Task: estimate the HSE06 hybrid DFT result for alpha-PbO2.
Answer: cell volume V (Z = 4) 161.7 Å³ and volume per atom 13.47 Å³

Task: estimate the r²SCAN+rVV10 result for HgIBr in P212121.
Answer: cell volume V 433.0 Å³, number of atoms in the cell 12 and volume per atom 36.08 Å³

Q: What does r²SCAN+rVV10 give for SnGe2Te3 in Cm?
A: The cell volume V (Z = 2) is 344.3 Å³.

Q: What does DFT (PBEsol) give for MgAuGa in P-62m?
A: The cell volume V is 157.3 Å³, the number of formula units Z is 3 and the volume per atom is 17.48 Å³.

Q: What does CHGNet 0.3.0 (machine-learned potential) give for Fe2S3 in R-3c (remark: doubtful: it relaxed to a cell whose proportions differ from the given one's by over 8%)?
A: The cell volume V (hexagonal axes, Z = 6) is 415.6 Å³ and the volume per atom is 13.85 Å³.

Task: estimate the rVV10 result for PtSiS3 in C2/m.
Answer: cell volume V (20 atoms) 427.8 Å³

Task: estimate the MACE-MPA-0 (machine-learned potential) result for Li3Pt12Co in P4/mmm.
Answer: cell volume V 232.0 Å³ and number of formula units Z 1

Q: What does DFT (PBE) give for Pb6PAs3 in R-3m?
A: The cell volume V (hexagonal axes) is 1018 Å³ and the number of formula units Z is 3.

Task: estimate the DFT (PBEsol) result for SnInAu in P42/mmc.
Answer: cell volume V 144.1 Å³, number of atoms in the cell 6 and volume per atom 24.01 Å³

Task: estimate the DFT (PBE) result for RhSm in Pnma.
Answer: cell volume V (8 atoms) 179.1 Å³

Task: estimate the r2SCAN meta-GGA result for ZrTe in P4/nmm.
Answer: cell volume V (4 atoms) 105.3 Å³

Task: estimate the Stillinger-Weber (force field) result for ZnHgTe2 in P63mc.
Answer: cell volume V 247.0 Å³, number of formula units Z 2 and volume per atom 30.87 Å³